Computed values

cubic Rb₂S, -0.8% biaxial strain in the (001) plane; PBEsol; average electron effective mass: 0.33 m₀
NiRh₂ (space group Immm, #71); PBE; atomic volume: 13.1 Å^3/atom
omeiite (OsAs₂); PBE; average electron effective mass: 0.30 m₀
LiAgF₄ (space group C2/c, #15); HSE06; computed minimum direct band gap: 3.52 eV